DFT results

CaBiGaO4 in Cmcm by r2SCAN => electron DOS effective mass 0.89 m₀, effective DOS N_c (T = 300 K) 2.1e+19 per cm³, CB1–CB2 separation 0.73 eV, effective mass (holes) 0.96 m₀, m_h* (DOS) 3.8 m₀, hole effective density of states (Nv) at room temperature 1.8e+20 per cm³
C3H7N3O3S in P21/c by r2SCAN+rVV10 => electron DOS effective mass 11 m₀, effective DOS N_c (T = 300 K) 8.9e+20 per cm³, CB1–CB2 separation 0.00 eV, m_h* (DOS) 29 m₀, hole effective density of states (Nv) at room temperature 3.9e+21 per cm³, energy separation between the two highest valence bands 0.00 eV
CuPt-ordered In0.5Ga0.5P in R3m by r2SCAN => electron DOS effective mass 0.12 m₀, effective DOS N_c (T = 300 K) 1e+18 per cm³, CB1–CB2 separation 0.99 eV, effective mass (holes) 0.40 m₀, m_h* (DOS) 1.0 m₀, hole effective density of states (Nv) at room temperature 2.6e+19 per cm³
cesium potassium magnesium phosphide CsKMg2P2 in P4mm by r2SCAN+rVV10 => electron DOS effective mass 0.31 m₀, effective DOS N_c (T = 300 K) 4.4e+18 per cm³, CB1–CB2 separation 0.01 eV, effective mass (holes) 0.95 m₀, m_h* (DOS) 2.4 m₀, hole effective density of states (Nv) at room temperature 9.1e+19 per cm³